{"compound": "orthorhombic intermetallic Fe5Ga", "space_group": "#65", "method": "DFT (r2SCAN)", "local magnetic moment on Ga [Bohr magnetons]": -0.12}
{"compound": "rhombohedral plutonium osmium silicide (Pu2Os3Si)", "space_group": "#166", "method": "DFT (r2SCAN)", "local magnetic moment on Pu [Bohr magnetons]": 4.61, "local magnetic moment on Os [Bohr magnetons]": -0.65}